Computed values

## Bi6MgO8(SO4)2 [#5], Fe at the Mg position (Fe_Mg)
r2SCAN with HSE06 band edges results
emission FWHM at room temperature for hole capture in charge state 0: 0.65 eV

## 4H-carborundum [#186], Cr interstitial defect (Cr_i)
DD-RSH-CAM results
300 K emission peak width (FWHM) for capture of a CBM electron by the +2 charge state: 0.46 eV

## BaSi4O9 [#150], F at the O position (F_O), Wyckoff position 6g (0.26, 0.74, 0.68)
r2SCAN with HSE06 band edges results
emission FWHM at room temperature for hole capture in charge state -1: 0.81 eV

## ordered MgSiAs0.5P1.5 [#5], vacant As site (Va_As)
r2SCAN with HSE06 band edges results
300 K emission peak width (FWHM) for capture of a CBM electron by the +1 charge state: 0.33 eV

## ordered Mg0.75Hg0.25S [#215], S antisite on the Hg site (S_Hg)
r2SCAN with HSE06 band edges results
300 K emission peak width (FWHM) for capture of a CBM electron by the +1 charge state: 0.50 eV

## DyBi2O4I [P4/mmm], Dy vacancy
r2SCAN with HSE06 band edges results
300 K emission peak width (FWHM) for capture of a CBM electron by the -2 charge state: 0.55 eV

## CsSnSe3 [#2], Sb at the Se position (Sb_Se), 2i Wyckoff site with reduced coordinates (0.19, 0.62, 0.61)
r2SCAN+rVV10 with HSE06 band edges results
emission FWHM at room temperature for hole capture in charge state -1: 0.31 eV

## Ba2CaTeO6 [#225], Eu at the Ca position (Eu_Ca)
r2SCAN with HSE06 band edges results
remark: further charges may be stable
emission FWHM at room temperature for hole capture in charge state 0: 0.60 eV

## chalcopyrite Ga0.5Al0.5P, P antisite on the Ga site (P_Ga)
r2SCAN with HSE06 band edges results
300 K emission peak width (FWHM) for capture of a CBM electron by the +2 charge state: 0.31 eV

## BiMg2O2(PO4) [#62], vacant Bi site (Va_Bi)
r2SCAN with HSE06 band edges results
300 K emission peak width (FWHM) for capture of a CBM electron by the -2 charge state: 0.64 eV

## bromellite (beryllium monoxide), N at the O position (N_O)
r2SCAN with HSE06 band edges results
300 K emission peak width (FWHM) for capture of a CBM electron by the 0 charge state: 0.95 eV

## α-Al2O3 [R-3c], interstitial Fe
HSE06 hybrid DFT results
300 K emission peak width (FWHM) for capture of a CBM electron by the +3 charge state: 0.81 eV

## Sc2Mo3O12 [Pbcn], interstitial O
r2SCAN with HSE06 band edges results
emission FWHM at room temperature for hole capture in charge state -2: 0.72 eV